Computed values

Mg2CdZn2Te5 in Imm2 by r²SCAN => volume of the conventional unit cell 638.0 Å³, number of formula units Z 2
YAgAuIn in I-4m2 by HISS => volume of the unit cell (8 atoms) 167.6 Å³